Within r2SCAN, TaWGe [P-62m] is found to have a formation energy relative to the convex hull of 66 meV atom⁻¹, an energy of cohesion of 6.76 eV/atom, a density of states at the Fermi level of 0.28 per eV per atom, a bare linear specific-heat coefficient γ_b of 2.01 mJ/(mol K²), a density of 15.2 g/cm³ and a ΔE_f with SOC of -0.154 eV/atom. orthorhombic SrCaCuGe2Si [Fmmm] was studied in r2SCAN, where its formation energy relative to the convex hull equals 8 meV atom⁻¹, its energy of cohesion equals 3.96 eV/atom, its density of states at the Fermi level equals 0.16 per eV per atom, its bare linear specific-heat coefficient γ_b equals 2.28 mJ/(mol K²) and its density equals 4.54 g/cm³. Within r2SCAN, rhombohedral Ca2Ru2Zn15 [R-3m] is found to have a formation energy relative to the convex hull of 46 meV atom⁻¹, an energy of cohesion of 2.23 eV/atom, a density of states at the Fermi level of 0.37 per eV per atom, a bare linear specific-heat coefficient γ_b of 16.5 mJ/(mol K²) and a density of 7.08 g/cm³. Within r2SCAN, cubic MgZrAu2 [Fm-3m] is found to have a formation energy relative to the convex hull of 0.0 meV atom⁻¹, an energy of cohesion of 4.21 eV/atom, a density of states at the Fermi level of 0.46 per eV per atom, a bare linear specific-heat coefficient γ_b of 4.28 mJ/(mol K²), a density of 11.3 g/cm³ and a ΔE_f with SOC of -0.670 eV/atom. MoNiRu [Cmcm] was studied in r2SCAN, where its formation energy relative to the convex hull equals 41 meV atom⁻¹, its energy of cohesion equals 5.53 eV/atom, its density of states at the Fermi level equals 0.84 per eV per atom, its bare linear specific-heat coefficient γ_b equals 5.94 mJ/(mol K²) and its density equals 10.79 g/cm³. Within r2SCAN, orthorhombic Fe4Ni3Pt4 [Immm] is found to have a formation energy relative to the convex hull of 67 meV atom⁻¹, an energy of cohesion of 5.25 eV/atom, a density of states at the Fermi level of 0.66 per eV per atom, a bare linear specific-heat coefficient γ_b of 17.1 mJ/(mol K²), a density of 13.67 g/cm³ and a ΔE_f with SOC of -0.212 eV/atom. Within r2SCAN+rVV10, orthorhombic Ge4Te2SeS [Fmm2] is found to have a formation energy relative to the convex hull of 100 meV atom⁻¹, an energy of cohesion of 3.45 eV/atom, a density of states at the Fermi level of 0.004 per eV per atom, a bare linear specific-heat coefficient γ_b of 0.072 mJ/(mol K²), a density of 5.52 g/cm³ and a ΔE_f with SOC of -0.065 eV/atom. tetragonal NiPt5Sb [P4/mmm] was studied in r2SCAN, where its formation energy relative to the convex hull equals 27 meV atom⁻¹, its energy of cohesion equals 5.27 eV/atom, its density of states at the Fermi level equals 0.60 per eV per atom, its bare linear specific-heat coefficient γ_b equals 9.87 mJ/(mol K²), its density equals 16.61 g/cm³ and its ΔE_f with SOC equals -0.149 eV/atom.